{"compound": "AlGa5NP2As3", "space_group": "Cm, no. 8", "method": "PET-MAD-S 1.6 (machine-learned potential)", "unit cell volume (Z = 2) [Å³]": 470.1, "volume per atom [Å³]": 19.59}
{"compound": "La4Ni3Pb4", "space_group": "R3", "method": "r²SCAN", "unit cell volume (hexagonal axes) [Å³]": 874.5, "number of atoms in the cell": 33, "volume per atom [Å³]": 26.50}
{"compound": "Ti2PtH2", "space_group": "I4/mmm, no. 139", "method": "r²SCAN", "unit cell volume (10 atoms) [Å³]": 100.1}
{"compound": "half-Heusler VRuSb", "space_group": "F-43m, no. 216", "method": "PET-OMat-S+D3(BJ) (machine-learned potential)", "volume of the unit cell (Z = 4) [Å³]": 213.5}
{"compound": "Sn4S3Te", "space_group": "C2/c, no. 15", "method": "PET-OMat-S (machine-learned potential)", "cell volume V (32 atoms) [Å³]": 888.8}
{"compound": "Pb3Se2Te", "space_group": "Immm, no. 71", "method": "PET-MAD-S 1.6 (machine-learned potential)", "unit-cell volume [Å³]": 378.1, "number of atoms in the cell": 12}
{"compound": "FeZr7Mo8O32", "space_group": "C2, no. 5", "method": "r2SCAN+U", "unit-cell volume [Å³]": 1010, "number of formula units Z": 2}
{"compound": "Ba2Cu2In", "space_group": "Immm, no. 71", "method": "rev-vdW-DF2", "conventional cell volume [Å³]": 287.0, "number of formula units Z": 2}
{"compound": "HfMn3N", "space_group": "Pm-3m, no. 221", "method": "r²SCAN", "unit-cell volume [Å³]": 65.95, "number of atoms in the cell": 5}
{"compound": "Cd3SSeTe", "space_group": "Cm, no. 8", "method": "GGA-PBE", "cell volume V [Å³]": 366.5, "number of formula units Z": 2}
{"compound": "NbCo2Ga", "space_group": "Fm-3m", "method": "SCAN", "cell volume [Å³]": 207.0, "number of atoms in the cell": 16}
{"compound": "Ni5Al3", "space_group": "Cmmm, no. 65", "method": "EAM (force field)", "volume of the unit cell [Å³]": 178.7, "number of atoms in the cell": 16, "volume per atom [Å³]": 11.17}
{"compound": "Pt2Ga5", "space_group": "R-3m", "method": "HISS+SOC", "volume of the conventional unit cell (hexagonal axes, Z = 3) [Å³]": 373.8}
{"compound": "AgZrO3", "space_group": "Im-3, no. 204", "method": "r²SCAN", "conventional cell volume [Å³]": 502.0, "number of formula units Z": 8}
{"compound": "Cs4NaPbNS3", "space_group": "P1", "method": "r²SCAN", "unit cell volume [Å³]": 1079, "number of formula units Z": 3, "volume per atom [Å³]": 35.98}
{"compound": "SiP2", "space_group": "I-42m", "method": "r2SCAN+rVV10", "unit-cell volume (Z = 14) [Å³]": 766.1}
{"compound": "Ni4Pd2InSn", "space_group": "Amm2, no. 38", "method": "r²SCAN", "conventional cell volume (16 atoms) [Å³]": 221.0}
{"compound": "Sc5Sb4Se", "space_group": "I4/m, no. 87", "method": "r²SCAN", "volume of the conventional unit cell (Z = 2) [Å³]": 490.8, "volume per atom [Å³]": 24.54}
{"compound": "CoNiCu3", "space_group": "Imm2, no. 44", "method": "r²SCAN", "cell volume (10 atoms) [Å³]": 112.1}
{"compound": "ScNbBeSi", "space_group": "Amm2, no. 38", "method": "r²SCAN", "unit cell volume [Å³]": 125.0, "number of atoms in the cell": 8}
{"compound": "NbRhCoCu", "space_group": "F-43m", "method": "r2SCAN-L", "volume of the unit cell [Å³]": 216.0, "number of formula units Z": 4}
{"compound": "AgCu5", "space_group": "Cmmm, no. 65", "method": "GGA-PBEsol", "cell volume [Å³]": 147.0, "number of formula units Z": 2, "volume per atom [Å³]": 12.25}
{"compound": "Cs2PdHgCl6", "space_group": "I4/mmm", "method": "GGA-PBEsol", "conventional cell volume (20 atoms) [Å³]": 575.6}
{"compound": "Be6Hg2MgZn3Te12", "space_group": "Cm, no. 8", "method": "MACE-MPA-0 (machine-learned potential)", "unit cell volume (Z = 2) [Å³]": 1328}
{"compound": "Sr2HgSn", "space_group": "P4/mmm, no. 123", "method": "PET-MAD-S 1.6 (machine-learned potential)", "volume of the unit cell [Å³]": 127.4, "number of formula units Z": 1}
{"compound": "NiSiP4", "space_group": "P2/m, no. 10", "method": "r²SCAN", "unit cell volume (6 atoms) [Å³]": 90.06}
{"compound": "TiMo", "space_group": "P4/nmm, no. 129", "method": "GGA-PBEsol", "volume of the conventional unit cell [Å³]": 62.69, "number of formula units Z": 2}
{"compound": "NaLi2Y2Zr4N8", "space_group": "P3m1", "method": "GGA-PBEsol", "cell volume [Å³]": 207.2, "number of atoms in the cell": 17, "volume per atom [Å³]": 12.19}
{"compound": "Sb3N5", "space_group": "Imm2", "method": "DFT-LDA", "cell volume V (Z = 2) [Å³]": 200.2, "volume per atom [Å³]": 12.52}
{"compound": "La4Y2O9", "space_group": "C2/m", "method": "GGA-PBE", "conventional cell volume [Å³]": 473.5, "number of formula units Z": 2, "volume per atom [Å³]": 15.78}
{"compound": "Ca3PbSe4", "space_group": "R-3m, no. 166", "method": "r²SCAN", "conventional cell volume (hexagonal axes) [Å³]": 649.2, "number of formula units Z": 3}
{"compound": "L12 TiPd3", "method": "PET-OMat-S (machine-learned potential)", "volume of the conventional unit cell [Å³]": 60.36, "number of formula units Z": 1, "volume per atom [Å³]": 15.09}